| Compound | Space group | System | Theory | Remark | Result |
|---|---|---|---|---|---|
| Na2H2P2O7 | Fddd | - | DFT-r2SCAN | - | electron effective mass m_e* along the b direction 0.52 mₑ; m_e*[100] 0.54 mₑ; m_e* along c 0.57 mₑ |
| Hf5Ba6S16 | I4/mmm | - | HSE06 with spin–orbit coupling | - | σ/τ (undoped, 900 K) 0.0032 ×10¹⁸ per Ω m s |
| YCu2InO4 | P-3m1 | - | DFT-r2SCAN | - | E_f -1.9 eV/atom |
| CuMn2Ti3P6O24 | P1 | - | r²SCAN+U | - | 45 component of the elastic stiffness tensor in Voigt notation -5.4 GPa; 46 component of the elastic stiffness tensor in Voigt notation -9.0 GPa; 56 component of the elastic stiffness tensor in Voigt notation -4.5 GPa |
| C14H12N2O8 | P-1 | - | r²SCAN+rVV10 | - | 45 component of the elastic stiffness tensor in Voigt notation 16.1 GPa; 46 component of the elastic stiffness tensor in Voigt notation 16.1 GPa; 56 component of the elastic stiffness tensor in Voigt notation 7.5 GPa |
| Fe8Hf3Ge | R3m | - | DFT-r2SCAN | - | 11 component of the elastic stiffness tensor in Voigt notation 275 GPa; 12 component of the elastic stiffness tensor in Voigt notation 108 GPa; 13 component of the elastic stiffness tensor in Voigt notation 92.9 GPa; 33 component of the elastic stiffness tensor in Voigt notation 287 GPa; 44 component of the elastic stiffness tensor in Voigt notation 67.4 GPa; 14 component of the elastic stiffness tensor in Voigt notation -10.8 GPa |
| Ta2WN3 | P3 | Hf substituting for W, 1 in 6 | optB88-vdW | doubtful: it includes the strain energy of another functional's geometry | substitution energy E_sub -4.5 eV |
| CuPd3 | Imm2 | - | DFT-r2SCAN | - | ω_p 5.25 eV; v_F,rms 3.78 ×10⁵ m/s; resistivity–mean free path product (ρλ) 8.39 ×10⁻¹⁶ Ω m²; lowest free-carrier plasma energy 4.89 eV; plasma frequency along the direction where it is highest 5.75 eV; ρλ product along the best axis 6.63 ×10⁻¹⁶ Ω m² |
| In0.625Ga0.375As0.8125P0.1875/InAs0.1875P0.8125 on InP(001) | - | - | HSE06 with spin–orbit coupling | - | barrier height for electrons going from In0.625Ga0.375As0.8125P0.1875 to InAs0.1875P0.8125 0.197 eV; barrier height for holes going from In0.625Ga0.375As0.8125P0.1875 to InAs0.1875P0.8125 0.244 eV; calculated band gap E_g of In0.625Ga0.375As0.8125P0.1875 0.725 eV; calculated band gap E_g of InAs0.1875P0.8125 1.17 eV |
| HgNa3F6 | R3 | external pressure of 4 GPa | optPBE-vdW | doubtful: a missing or small moment may come from starting with too little spin, or none | calculated energy gap 0.0 eV |
| Au4Co4W | Cm | - | DFT-PBEsol | - | ⟨d⟩ from the Au site to its 12 NNs 2.767 Å |
| Co3C | Pnma | V_{Co} (q = 0) defect, 8d site (0.18, 0.07, 0.67), Co-rich conditions | DFT-r2SCAN | - | defect formation energy without geometry optimisation 1.24 eV; total magnetic moment change ΔM -1.5 Bohr magnetons |
| Li3VS3O12 | P-1 | - | DFT-r2SCAN | - | ρ 2.69 g cm⁻³; E_hull (compound itself excluded from the hull) 34 meV/atom; cohesive energy per atom 4.66 eV/atom |
| Be2Ge2As3P | C2 | mobile holes (h⁺) | HSE06 with spin–orbit coupling | - | maximum power factor per unit relaxation time (PF/τ) at 300 K 8.1 ×10¹⁰ W/(m K² s); maximum power factor per unit relaxation time (PF/τ) at 600 K 29 ×10¹⁰ W/(m K² s); maximum power factor per unit relaxation time (PF/τ) at 900 K 58 ×10¹⁰ W/(m K² s) |
| AuNi2Y2 | Cmmm | - | DFT-r2SCAN | - | volume per atom 19 Å3/atom |
| CrRb2F5 | Pnma | - | r²SCAN+U | - | average on-site harmonic force constant for rubidium 42 N/m; average on-site harmonic force constant for chromium 455 N/m; average on-site harmonic force constant for fluorine 113 N/m |